First-principles data

| Crystal | Space group | Method | Result |
|---|---|---|---|
| LiSrB3S6 | Cc | r²SCAN | volume of the unit cell 929.7 Å³; number of atoms in the cell 44 |
| Ba3ScCa2O9 | P-3m1 | CHGNet 0.3.0 (machine-learned potential) | volume of the unit cell (15 atoms) 252.2 Å³; volume per atom 16.81 Å³ |
| Au5SbS4 | P-1 | r²SCAN | volume of the unit cell 222.4 Å³; number of formula units Z 1 |
| MgZn2-type HfMn2 | - | SCAN | volume of the unit cell (12 atoms) 182.6 Å³ |
| CsRb2NaBr4 | Pmm2 | r²SCAN+rVV10 | volume of the unit cell 308.6 Å³; number of formula units Z 1 |
| Ta4ReS10 | Cm | rVV10 | volume of the unit cell 585.4 Å³; number of formula units Z 2 |
| Cu3VO5 | P-1 | r²SCAN+U | volume of the unit cell (18 atoms) 189.5 Å³ |
| C2H6Cd | P2_1/c | r²SCAN+rVV10 | volume of the unit cell (Z = 4) 356.5 Å³ |
| TiNb2Ru6Al3 | Immm | r²SCAN | volume of the unit cell (Z = 2) 343.8 Å³; volume per atom 14.32 Å³ |
| SnGeSi | P-3m1 | LDA | volume of the unit cell 151.5 Å³; number of atoms in the cell 6; volume per atom 25.25 Å³ |
| HfTiW2O8 | P1 | r²SCAN | volume of the unit cell 126.2 Å³; number of atoms in the cell 12 |
| Sc4NiPd2Zn | R-3m | HSE06 | volume of the unit cell (hexagonal axes) 424.5 Å³; number of atoms in the cell 24 |
| PbSnS2 | Amm2 | vdW-DF-C09 | volume of the unit cell (Z = 2) 196.9 Å³ |
| Cs2YSbTe4 | P2/m | PET-OMat-S (machine-learned potential) | volume of the unit cell 324.0 Å³; number of atoms in the cell 8 |
| Al7GaAs8 | Pm | PBE+D4 | volume of the unit cell 366.7 Å³; number of formula units Z 1; volume per atom 22.92 Å³ |
| TlAlTe2 | C2/m | r²SCAN+rVV10 | volume of the unit cell 531.8 Å³; number of formula units Z 4; volume per atom 33.24 Å³ |